{"formula": "Si2I3Br2", "sg": "P-1", "xc": "r2SCAN+D4", "total spin moment [μB per formula unit]": 0.00}